Calculated properties

1. CsCuZnTiSe4 [Ama2]: HSEsol calculated E_g 2.62 eV
2. strontium neptunium nitride Sr2NpN3 [Cmc2_1]: DFT (r2SCAN) formation energy relative to the convex hull 26 meV/atom, cohesive energy E_c 4.97 eV atom⁻¹, density 7.20 g cm⁻³, formation energy with SOC -1.264 eV atom⁻¹
3. (001)-oriented Al2GeO5 surface [Cmcm], 14.2 Å slab: vdW-DF3-opt2 calculated E_g 3.46 eV
4. Pd-Ag-Sn compound Pd2AgSn6 [C2/m]: DFT-PBEsol average volume per atom 22.2 A^3/atom
5. barium yttrium silver selenide BaYAgSe3 [Cmcm]: derived from a search for surface states (r2SCAN+rVV10) (remark: may differ on a face or cut of like energy) fraction of the bulk semilocal band gap retained at the surface 100 %
6. CsPbMn2Cl8 [P-3]: r2SCAN+U+rVV10 electron effective mass in the ab plane 1.5 mₑ, effective electron mass in the c direction 1.1 mₑ
7. Sr2InGa7 [P-4m2]: DFT (r2SCAN) (remark: metallic, and in good metals electrons carry most of the heat) B/G ratio 2.01, longitudinal sound velocity v_L 3.96 km/s, transverse wave speed c_T 2.17 km/s, average sound velocity 2.42 km/s, θ_D 257 K, minimum lattice thermal conductivity κ_min 0.59 W/m·K
8. BaSnS3 [Cmcm]: r2SCAN+rVV10 ⟨q_Bader⟩(Ba) 1.47 e, ⟨q_Bader⟩(Sn) 1.68 e, ⟨q_Bader⟩(S) -1.05 e